Li₂Pt₃S₄ (Immm) | r²SCAN+rVV10 | unit cell volume 312.5 Å³ | number of atoms in the cell 18
HfRh (P2₁/m) | PBEsol | volume of the unit cell 68.84 Å³ | number of formula units Z 2
MgCN2 (R-3m) | r2SCAN | unit cell volume (hexagonal axes, 12 atoms) 129.6 Å³ | volume per atom 10.80 Å³
HgZn₄STe₄ (Imm2) | Stillinger-Weber (force field) | unit cell volume 550.8 Å³ | number of formula units Z 2 | volume per atom 27.54 Å³